According to r2SCAN meta-GGA, Mg7Y (space group P-6m2) has a magnetic moment of 0.00 μB per formula unit.
At the DFT (PBE) level, PtSr (space group P63/mmc) shows a magnetic moment of 0.00 μB per formula unit.
At the r2SCAN meta-GGA level, AgBF5 (space group P4/n) shows a magnetic moment of 0.00 μB per formula unit.
At the DFT (PBEsol) level, Ni2In-type FeGeNi (remark: not the ground state) shows a magnetic moment of 2.16 μB per formula unit.
According to r²SCAN+rVV10, Au3Sn (space group Pmmn) has a magnetic moment of 0.00 μB per formula unit.
At the SCAN+rVV10 level, Al3EuMg (space group F222) (remark: another spin order may be lower) shows a magnetic moment of 7.05 μB per formula unit.
At the r2SCAN meta-GGA level, As2Co2Mn2N (space group I4/mmm) shows a magnetic moment of 0.00 μB per formula unit.
At the r²SCANh level, LiCr(CO3)2 (space group R-3) (remark: the magnetic order is undecided) shows a magnetic moment of 3.0 μB per formula unit.